At the r2SCAN+rVV10 level, a-Si16B30C35N19 (at.%, ρ = 2.620 g/cm³) (remark: a learned potential made the glass; this method failed its lab check; its conductivities tend to be low) shows a 100 K thermal conductivity by the Allen-Feldman (AF) method of 0.461 W m-1 K-1, a 150 K thermal conductivity by the Allen-Feldman (AF) method of 0.790 W m-1 K-1, a 200 K thermal conductivity by the Allen-Feldman (AF) method of 1.07 W m-1 K-1, a 250 K thermal conductivity by the Allen-Feldman (AF) method of 1.29 W m-1 K-1, a 400 K thermal conductivity by the Allen-Feldman (AF) method of 1.68 W m-1 K-1 and a 500 K thermal conductivity by the Allen-Feldman (AF) method of 1.82 W m-1 K-1.
At the r2SCAN+rVV10 level, amorphous In68Al20Si6Sn6 oxide (remark: a learned potential made the glass; this method failed its lab check; its conductivities tend to be low) shows a 600 K thermal conductivity by the Allen-Feldman (AF) method of 0.856 W m-1 K-1.